First-principles data

Formula, Symmetry, Method, Result
ThMoB4, "Cmmm, orthorhombic", r²SCAN, resistivity times mean free path along worst axis 36.3 ×10⁻¹⁶ Ω m²; spin polarisation of current -11 %
FeNi2Ir, "Pmmn, orthorhombic", r²SCAN, resistivity times mean free path along worst axis 15.9 ×10⁻¹⁶ Ω m²; spin polarisation of current 56 %
BaAu, Cmcm, r²SCAN, resistivity times mean free path along worst axis 26.7 ×10⁻¹⁶ Ω m²
Ho5Co4Si14, "P21/c, monoclinic", r²SCAN, resistivity times mean free path along worst axis 126 ×10⁻¹⁶ Ω m²; spin polarisation of current 19 %
Sr4Pd2Bi5, P2/m, r2SCAN+rVV10, resistivity times mean free path along worst axis 46.4 ×10⁻¹⁶ Ω m²
Zr2Mn2In, Cmmm, r²SCAN, resistivity times mean free path along worst axis 29.9 ×10⁻¹⁶ Ω m²; spin polarisation of current 37 %
ZrRu6Al5, Immm, r²SCAN, resistivity times mean free path along worst axis 12.5 ×10⁻¹⁶ Ω m²
MoRhPt2, "I-4m2, tetragonal", r²SCAN, resistivity times mean free path along worst axis 9.21 ×10⁻¹⁶ Ω m²
Sc2Ru3Ga5, C2/c, r²SCAN, resistivity times mean free path along worst axis 31.8 ×10⁻¹⁶ Ω m²
TiFeSb, Pnma, r²SCAN, resistivity times mean free path along worst axis 54.0 ×10⁻¹⁶ Ω m²
Zr6MnGa2, "P-62m, hexagonal", r²SCAN, resistivity times mean free path along worst axis 38.6 ×10⁻¹⁶ Ω m²
Li8CdGa2, "R-3m, rhombohedral", r²SCAN, resistivity times mean free path along worst axis 13.2 ×10⁻¹⁶ Ω m²
Mg3Rh3In, "R-3m, rhombohedral", r²SCAN, resistivity times mean free path along worst axis 20.4 ×10⁻¹⁶ Ω m²
Cu5Zn, "C2/m, monoclinic", r²SCAN, resistivity times mean free path along worst axis 7.76 ×10⁻¹⁶ Ω m²
Ti5Ni7, P-3m1, r²SCAN, resistivity times mean free path along worst axis 23.8 ×10⁻¹⁶ Ω m²
Ag5Ga7, "C2/m, monoclinic", r²SCAN, resistivity times mean free path along worst axis 19.0 ×10⁻¹⁶ Ω m²